Simulation summary

PET-OMAD-S (machine-learned potential) predicts that Mo2Ta (I4/mmm, no. 139) has an elastic stiffness c44 of 72.00 GPa, a polycrystalline Poisson's ratio ν (Hill average) of 0.341, a longitudinal wave velocity of the polycrystalline aggregate of 5.183 km s⁻¹, a transverse elastic wave velocity in the polycrystal of 2.548 km s⁻¹ and a Debye temperature derived from elastic moduli of 338.0 K.
PBEsol predicts that IrMoTaW (F-43m, no. 216) has an elastic stiffness c44 of 129.1 GPa, a polycrystalline Poisson's ratio ν (Hill average) of 0.361, a longitudinal wave velocity of the polycrystalline aggregate of 4.888 km s⁻¹, a transverse elastic wave velocity in the polycrystal of 2.279 km s⁻¹ and a Debye temperature derived from elastic moduli of 305.6 K.
PET-MAD-S 1.6 (machine-learned potential) predicts that NbRuPtCu (P4mm) has an elastic stiffness c44 of 78.22 GPa and a polycrystalline Poisson's ratio ν (Hill average) of 0.398.
MACE-MPA-0 (machine-learned potential) gives CeCl6La (P-6, no. 174) an elastic stiffness c44 of 25.63 GPa.
PET-OMat-S (machine-learned potential) predicts that Al2TaRu3 (P4/mmm) has an elastic stiffness c44 of 98.72 GPa, a polycrystalline Poisson's ratio ν (Hill average) of 0.274, a longitudinal wave velocity of the polycrystalline aggregate of 5.916 km s⁻¹, a transverse elastic wave velocity in the polycrystal of 3.301 km s⁻¹ and a Debye temperature derived from elastic moduli of 449.2 K.
Experiment gives HfB2 (AlB2 type, P6/mmm) at ambient pressure a Poisson's ratio of 0.12. Experiment gives HfB2 (P6/mmm) at ambient pressure a Debye temperature of 499 K (calorimetric, low-temperature heat capacity). PET-OMAD-S (machine-learned potential) predicts that AlB2-type hafnium diboride (at a pressure of 5 GPa) has an elastic stiffness c44 of 236.2 GPa, a polycrystalline Poisson's ratio ν (Hill average) of 0.153, a longitudinal wave velocity of the polycrystalline aggregate of 6.758 km s⁻¹, a transverse elastic wave velocity in the polycrystal of 4.327 km s⁻¹ and a Debye temperature derived from elastic moduli of 667.1 K.
PET-MAD-S 1.6 (machine-learned potential) gives W2CSi (P-6m2) an elastic stiffness c44 of 194.6 GPa, a polycrystalline Poisson's ratio ν (Hill average) of 0.275, a longitudinal wave velocity of the polycrystalline aggregate of 5.914 km s⁻¹, a transverse elastic wave velocity in the polycrystal of 3.293 km s⁻¹ and a Debye temperature derived from elastic moduli of 470.4 K.
PBEsol gives PbYZn (F-43m, no. 216) an elastic stiffness c44 of 11.77 GPa, a polycrystalline Poisson's ratio ν (Hill average) of 0.370, a longitudinal wave velocity of the polycrystalline aggregate of 3.116 km s⁻¹, a transverse elastic wave velocity in the polycrystal of 1.414 km s⁻¹ and a Debye temperature derived from elastic moduli of 163.5 K.
PET-OMat-S (machine-learned potential) predicts that C3Ta2V (P-3m1, no. 164) has an elastic stiffness c44 of 216.3 GPa, a polycrystalline Poisson's ratio ν (Hill average) of 0.239, a longitudinal wave velocity of the polycrystalline aggregate of 6.819 km s⁻¹, a transverse elastic wave velocity in the polycrystal of 3.994 km s⁻¹ and a Debye temperature derived from elastic moduli of 601.5 K.
r²SCAN gives Li2CuSn (F-43m) an elastic stiffness c44 of 58.73 GPa, a polycrystalline Poisson's ratio ν (Hill average) of 0.230, a longitudinal wave velocity of the polycrystalline aggregate of 4.484 km s⁻¹, a transverse elastic wave velocity in the polycrystal of 2.655 km s⁻¹ and a Debye temperature derived from elastic moduli of 351.8 K.
PET-MAD-S 1.6 (machine-learned potential) gives HfN2Zr (P4/mmm, no. 123) an elastic stiffness c44 of 91.57 GPa, a polycrystalline Poisson's ratio ν (Hill average) of 0.253, a longitudinal wave velocity of the polycrystalline aggregate of 6.131 km s⁻¹, a transverse elastic wave velocity in the polycrystal of 3.527 km s⁻¹ and a Debye temperature derived from elastic moduli of 510.9 K.